Calculations on Ru2PdGa3 (P4/mmm) with r2SCAN yield a states at the Fermi level of 0.35 per eV per atom.